{"compound": "Rb2VMnF6", "space_group": "Fm-3m, #225", "method": "M06", "magnetic moment per formula unit [μB]": 2.0}
{"compound": "ThTaN3", "space_group": "Pnma, #62", "method": "DFT-r2SCAN", "total magnetic moment per formula unit [μB]": 0.00}